Calculated properties

A native Si interstitial in olivine-type calcium thiosilicate was studied in DD-RSH-CAM, where its (0/-) charge transition level above the VBM equals 3.58 eV, its (0/-) charge transition level below the CBM equals 1.71 eV, its (-/2-) charge transition level above the VBM equals 4.30 eV and its (-/2-) charge transition level below the CBM equals 0.98 eV.
CsUO2(NO3)3 (space group R-3c) was studied in r2SCAN, where its phonon cutoff frequency equals 1577 cm^-1, its highest longitudinal-optic mode frequency at the Brillouin zone centre equals 1577 cm^-1, its mean phonon frequency equals 502 cm^-1, its Debye temperature Θ<sub>D</sub> based on the mean phonon frequency ⟨ω⟩ equals 963 K, its max. phononic bandgap width equals 437 cm^-1 and its phonon zero-point energy E<sub>ZP</sub> equals 93.3 meV/atom.
CsHg<sub>2</sub>F<sub>5</sub> (space group Immm, #71) was studied in r2SCAN, where its energy separation between the two highest valence bands equals 0.29 eV.
FePS (space group Pmn2<sub>1</sub>, #31) was studied in r2SCAN, where its average Bader volume of Fe equals 9.4 Å³, its average Bader volume of P equals 14.8 Å³ and its average Bader volume of S equals 16.2 Å³.
Y<sub>3</sub>Mg<sub>3</sub>CuZn<sub>2</sub> (space group P-62m, #189) was studied in r2SCAN, where its Y-site V<sub>zz</sub> equals 3.82 ×10²¹ V/m², its η<sub>Q</sub>(Y) equals 0.69, its Mg-site V<sub>zz</sub> equals 0.12 ×10²¹ V/m², its η<sub>Q</sub>(Mg) equals 0.01, its magnitude of the Mg quadrupole coupling constant equals 0.589 MHz and its highest pure quadrupole resonance frequency of magnesium equals 0.177 MHz.
Within r2SCAN, ZrVFe (space group Imma, #74) is found to have a volume-specific absorption cross-section σ<sub>abs</sub>/V of a small sphere in H₂O (400–700 nm) of 12 μm²/μm³ and a volume-specific absorption cross-section σ<sub>abs</sub>/V of a small sphere in H₂O (700–1350 nm) of 3.4 μm²/μm³.
ordered CaAs<sub>0.5</sub>P<sub>0.5</sub> (space group P3m1, #156) was studied in HSE06, where its computed electronic band gap equals 0.5 eV.
A H atom occupying an O site in HfO<sub>2</sub> glass (site-to-site average) was studied in HSE06 (remark: this method missed its lab check; a learned potential made the glass; only 1 of 6 sites gave a value), where its vertical level position in the gap measured from E<sub>V</sub>, charge change +1 to 0 equals 5.57 eV and its vertical CTL (+1 → 0) depth from the CBM equals 0.07 eV.
Fe2RbSe2 (space group I4/mmm) was studied in SOGGA, where its electronic density of states near the Fermi level (within about 0.4 eV) equals 0.641 states/eV per atom, its spin polarization around the Fermi energy equals 13.59 % and its maximum site-projected spin moment equals 2.731 μB.
Within HSE06, Ca<sub>2</sub>PdO<sub>4</sub> (space group Pbam, #55) is found to have a computed electronic band gap of 2.4 eV.
Within r2SCAN, HgTaPd (space group P4/nmm, #129) is found to have a lowest ω<sub>opt</sub>(Γ) (< 0 if imaginary) of 17.48 cm^-1.
Within PBEsol, NiAuAgIn<sub>2</sub> (space group P3m1, #156) (-3% [11-20] uniaxial strain, lateral dimensions fixed) is found to have an electronic density of states near the Fermi level (within about 0.2 eV) of 0.461 states/eV per atom, an E<sub>strained</sub> − E<sub>unstrained</sub> of 7.863 meV/atom and a longitudinal stress in uniaxial tension (+) or compression (−) of -4.470 GPa.
Within r2SCAN, Y<sub>2</sub>Ni<sub>3</sub>P<sub>4</sub> (space group P-4m2, #115) is found to have a lightness (L*) of 72, a CIELAB a* of 2, a b* coordinate in CIELAB colour space of 1 and a C* (CIELAB color) of 2.
TaMnIr<sub>2</sub> (space group P4/mmm, #123) (moments aligned ↑↑↓) was studied in r2SCAN (remark: doubtful), where its energy difference ΔE with respect to the FM-initialised solution equals 29.07 meV per Mn atom.
Within r2SCAN, LaAgAu2 (space group Fm-3m) is found to have a reflectivity (450 nm) of 52 %, a reflectivity (550 nm) of 58 %, a reflectivity (633 nm) of 55 % and a reflectivity (650 nm) of 58 %.
The (10-11) surface of BaFe4O7 (space group P63/m) (ending in half a plane of O over Ba (out of BaO2), 2 O (out of BaO2), Fe, Fe, O, half a plane of O and Fe, from the bulk band edges) was studied in r2SCAN+U, where its surface electron affinity χ equals 3.5 eV.